DFT results

- Pd3GeAs (space group Pmc21): r2SCAN energy width ΔE of the hyperbolic window 0.00 eV, average interband ε₂ between 800 and 2500 nm 43
- Co₁₋ₓAlₓ (x = 0.254) (space group Fm3̄m), statistically disordered mixed crystal: r2SCAN mean abs. μ_spin in Co spheres 1.71 μ_B